{"formula": "ScSmO3", "sg": "Pnma", "xc": "r²SCAN", "shear modulus [GPa]": 89, "E [GPa]": 230}
{"formula": "La2RhAu3Ga4", "sg": "P-4m2", "xc": "r²SCAN", "shear modulus [GPa]": 28.8, "E [GPa]": 79.1, "Poisson's ratio ν": 0.38, "ρ [g/cm^3]": 10.2, "bulk modulus −V(∂P/∂V) [GPa]": 106, "universal anisotropy index A^U": 1.3}
{"formula": "RbLiN2H4", "sg": "Pnma", "xc": "r²SCAN+rVV10", "shear modulus [GPa]": 14.0, "E [GPa]": 35.3, "Poisson's ratio ν": 0.26, "ρ [g/cm^3]": 2.52, "bulk modulus −V(∂P/∂V) [GPa]": 24.6, "universal anisotropy index A^U": 1.1}
{"formula": "IrB", "sg": "P4/nmm", "xc": "r²SCAN", "shear modulus [GPa]": 156, "E [GPa]": 396, "Poisson's ratio ν": 0.27, "ρ [g/cm^3]": 15.8, "bulk modulus −V(∂P/∂V) [GPa]": 283, "universal anisotropy index A^U": 0.24}
{"formula": "AgMg2ScS4", "sg": "Cmmm", "xc": "r²SCAN+rVV10", "shear modulus [GPa]": 40, "E [GPa]": 104}
{"formula": "Zr5PtZn4", "sg": "P4/mmm", "xc": "r²SCAN", "shear modulus [GPa]": 36.3, "E [GPa]": 99.1, "Poisson's ratio ν": 0.37, "ρ [g/cm^3]": 8.23, "bulk modulus −V(∂P/∂V) [GPa]": 124, "universal anisotropy index A^U": 1.9}
{"formula": "Sr2MnB2O6", "sg": "C2/m", "xc": "r²SCAN+U", "shear modulus [GPa]": 48.9, "E [GPa]": 127, "Poisson's ratio ν": 0.30, "ρ [g/cm^3]": 4.44, "bulk modulus −V(∂P/∂V) [GPa]": 103, "universal anisotropy index A^U": 1.3}
{"formula": "GaZr2N", "sg": "R-3m", "xc": "r²SCAN", "shear modulus [GPa]": 82.8, "E [GPa]": 210, "Poisson's ratio ν": 0.27, "ρ [g/cm^3]": 6.88, "bulk modulus −V(∂P/∂V) [GPa]": 152, "universal anisotropy index A^U": 0.95}